First-principles data

HSE06 run on Al2InKTe4 (I422) finished: unit cell volume = 507.4 Å³, number of formula units Z = 2
r2SCAN run on Al2Ca3Si4 (P-62m) finished: unit cell volume (9 atoms) = 194.1 Å³, volume per atom = 21.57 Å³
r2SCAN run on Ni2CaAs2 (P-3m1) finished: unit cell volume = 89.30 Å³, number of atoms in the cell = 5
r2SCAN run on PtCaAs (I4_1md) finished: unit cell volume = 772.2 Å³, number of formula units Z = 12